DFT results

* Ca3SnGe2Te6 in Pm: rev-vdW-DF2 magnetization M 0.00 Bohr magnetons per atom
* K$_2$Al$_2$Sb$_2$O$_7$ in P-3m1: r2SCAN calculated Kane energy E$_P$ of the lowest direct interband transition 1.51 eV
* KCuZrSe$_3$ in Cmcm: PBE volumetric mass density 4.78 g cm⁻³, atomization energy per atom 4.21 eV/atom
* Heusler Cu$_2$ZrIn: isotropic Eliashberg theory in PBEsol superconducting critical temperature T$_c$ from the isotropic Eliashberg equations 0.0 K
* Zr$_{12}$P$_{13}$Se$_{11}$ in Pmm2: r2SCAN volumetric mass density 5.44 g cm⁻³, E$_{hull}$ (compound itself excluded from the hull) 29 meV/atom, atomization energy per atom 5.17 eV/atom, DOS at E$_F$ 0.25 per eV per atom
* ordered GeS$_{0.5}$Se$_{0.5}$ in Pmc2$_1$, ultrathin sheet, 1L: rev-vdW-DF2 (remark: doubtful) cleavage energy E$_{cl}$ 0.49 J/m^2
* BaMgMnBi$_2$ in I-4m2: r2SCAN with spin-orbit coupling in second variation orbital magnetic moment of the most magnetic atom (r2SCAN) 0.070 μ_B
* Ni3ZnB2 in C2/m: r2SCAN volumetric mass density 7.93 g cm⁻³, E$_{hull}$ (compound itself excluded from the hull) -14 meV/atom, atomization energy per atom 4.93 eV/atom, DOS at E$_F$ 0.31 per eV per atom
* Bi$_2$MgO$_6$ in P4$_2$/mnm: r2SCANh magnetization M 0.00 Bohr magnetons per atom
* Cs2Po in Pnma: optB86b-vdW volume 50.7 A^3/atom
* HoAu3 in I4/mmm, no spin: r2SCAN formation enthalpy -0.74 eV/atom
* ZnBe$_2$Cl$_6$ in Ibam: HSE06 calculated energy band gap 6.76 eV
* cubic TaC, P = 16 GPa: PBEsol electron-phonon resistivity at 300 K 12.0 μΩ·cm [lab value: TaC (fcc, Fm-3m) at ambient pressure: resistivity 30 μΩ cm (pyrolytic deposit)]
* ordered LuTa$_{0.5}$Nb$_{0.5}$O$_4$ in P2: r2SCAN lattice constant a 5.055 angstrom, b-axis lattice constant 5.385 angstrom, lattice parameter c 5.239 angstrom
* TiCrGe in P-62m, spin-restricted: PBE K$_0$ 166 GPa
* TiNb$_{10}$Cu in P4mm: r2SCAN ω$_{log}$ (r2SCAN) 12.4 meV, intrinsic London penetration depth calculated with r²SCAN 55 nm, ξ$_{clean}$ (r²SCAN) 11 nm, superconducting gap variation over the Fermi surface (r2SCAN) 27 %, λ⟨ω²⟩ (r2SCAN) 385 meV², superconducting thermodynamic critical field B$_c$ at T = 0 K 370 mT
* ScWTcOs in P4/nmm: r2SCAN volumetric mass density 13.79 g cm⁻³, E$_{hull}$ (compound itself excluded from the hull) 20 meV/atom, atomization energy per atom 6.90 eV/atom, DOS at E$_F$ 0.18 per eV per atom
* TaNbC in P3m1: PBEsol lattice constant a 3.103 angstrom, lattice parameter c 4.935 angstrom
* NiAs-type SnCu, -1.2% biaxial strain parallel to (0001): PBEsol ab-plane electron-phonon resistivity at 300 K 4.813 μΩ·cm, c-axis electron-phonon resistivity at 300 K 6.398 μΩ·cm, electron-phonon coupling parameter 0.307, electronic mean free path at T = 300 K 17.75 nm
* MnCoPtGe in F-43m: r2SCAN formation enthalpy -0.36 eV/atom
* Li$_5$Cu$_3$S$_4$ in P-42m: r2SCANh calculated min. direct gap 2.76 eV, volumetric mass density 3.49 g cm⁻³, E$_{hull}$ (compound itself excluded from the hull) 30 meV/atom
* ZnCN2 in Cmc21: r2SCAN volumetric mass density 3.35 g cm⁻³, atomization energy per atom 4.80 eV/atom
* MgCNi$_3$ in Pm-3m, P = 6 GPa: LDA volume 10.2 A^3/atom
* KV$_2$O$_2$F$_5$ in I4/mmm: constrained RPA (on PBEsol's bands without spin) constrained-RPA on-site interaction U for the frontier d manifold 5.1 eV, frontier d-band interaction-to-bandwidth ratio U/W (cRPA) 4.15, ratio (cost of electron transfer between two ions)/(orbital broadening by hopping) 4.36
* KHgAu(CN)$_3$ in C2/m: r2SCAN+rVV10 volumetric mass density 5.11 g cm⁻³, E$_{hull}$ (compound itself excluded from the hull) 290 meV/atom, atomization energy per atom 4.68 eV/atom
* TiVO$_3$ in R3c: r2SCAN linear response, Monte Carlo AFM transition temperature T_N from linear-response J$_{ij}$ 270 K
* WC-type MoP(11-20) surface, 14.6 Å thick film: RPBE DOS within ~0.2 eV of E$_F$ 0.712 states/eV per atom
* GaAs with 50% GaSb, doped with 10^18.17 cm⁻³ Zn, grown at 430 °C with anion share 0.6 and 10^−1 bar of hydrogen, annealed at 400 °C: HSE (33% exact exchange) with PBEsol spin-orbit shift thermal ionisation energy of the acceptor 0.0171 eV
* MnSO$_3$·H$_2$O in C2: r2SCAN+U maximum local magnetic moment 4.25 μ_B, net magnetization 0.00 T, E(lowest non-FM order) − E(FM) -6 meV per magnetic atom
* CsCl-type ScMg: LDA DOS within ~0.2 eV of E$_F$ 1.245 states/eV per atom, ⟨v$_F$⟩ 2.928 10⁵ m/s, isotropic shear modulus μ (Hill approximation) 29.88 GPa, VRH-averaged elastic modulus E 76.05 GPa, C$_{11}$ 70.38 GPa, C$_{12}$ 48.39 GPa
* NiGa in Pm-3m, on the lattice of RuGa: r2SCAN C$_{44}$ 46.57 GPa, max. atomic spin moment m$_s$ 0.000 μ_B, Drude ħω_p (rms average over x, y and z) 6.772 eV, bulk resistivity × MFP, directional mean 7.627 10⁻¹⁶ Ω m², Poisson's ratio (Voigt–Reuss–Hill average) 0.364, polycrystalline longitudinal sound velocity 4.032 km s⁻¹
* VW$_4$GaB$_2$ in I4/mcm: r2SCAN K$_0$ 297 GPa